Calculated properties

crystal, space group, theory, result
PbNbO3, Pm-3m, SevenNet-l3i5 (machine-learned potential), cell volume V (5 atoms) 69.75 Å³
PaN2, Fm-3m, PBEsol, volume of the conventional unit cell 155.0 Å³; number of formula units Z 4; volume per atom 12.92 Å³
Sr2OTe, P4/nmm, HSE06, cell volume V 251.1 Å³; number of formula units Z 2
Li4FeH6, R-3c, r2SCAN, conventional cell volume (hexagonal axes) 505.6 Å³; number of formula units Z 6
InAlGa2PSb3, Cm, PBEsol, volume of the conventional unit cell 443.9 Å³; number of formula units Z 2; volume per atom 27.75 Å³
Sc2WC2, C2/c, PBEsol, unit cell volume (Z = 4) 273.2 Å³
KBiTe2, R-3m, SevenNet-l3i5 (machine-learned potential), "cell volume V (hexagonal axes, 12 atoms) 456.7 Å³; volume per atom 38.06 Å³"
MnPd2PtO6, Cmmm, OFR2, volume of the conventional unit cell (20 atoms) 222.2 Å³